formula, space group, theory, result
trigonal InBNP, "P3m1, trigonal", rev-vdW-DF2, unit cell volume 110.5 Å³; number of atoms in the cell 8
Yb2FeAl3, R-3m, r²SCAN, "unit cell volume (hexagonal axes, 18 atoms) 342.7 Å³"
rhombohedral ZnMo2Ti4Ge, "R3m, rhombohedral", r²SCAN, unit-cell volume (hexagonal axes) 373.7 Å³; number of atoms in the cell 24
tetragonal Al2NaKTe4, "I422, tetragonal", GGA-PBEsol, unit cell volume 473.3 Å³; number of formula units Z 2; volume per atom 29.58 Å³
Cs5F4Cl, C2/m, AM05, unit cell volume 601.4 Å³; number of formula units Z 2
tetragonal AgSb3Te4, "I4/mmm, tetragonal", MACE-MPA-0 (machine-learned potential), cell volume V 487.4 Å³; number of formula units Z 2
tetragonal Ga3Cs2, "I4/mmm, tetragonal", r²SCAN, unit cell volume (Z = 4) 641.6 Å³
tetragonal LaTe2 (lanthanum ditelluride), "P4/nmm, tetragonal", r²SCAN, volume of the conventional unit cell 194.0 Å³; number of atoms in the cell 6; volume per atom 32.34 Å³